First-principles data

Within r2SCAN+D3(BJ), Hf2ZrWO8 in P-4m2 is found to have a unit cell volume of 128.6 Å³, a number of atoms in the cell of 12 and a volume per atom of 10.71 Å³.